First-principles data

Formula; Method; Remark; Refractive index at 1550 nm
amorphous As–Te–Se–S (20 at.% As, 60 at.% Te, 7 at.% Se and 13 at.% S); r2SCAN with HSE06's shift; a learned potential made the glass; 4.333
amorphous Ge10P5Se78Te7; r2SCAN with HSE06's shift; a learned potential made the glass; 2.734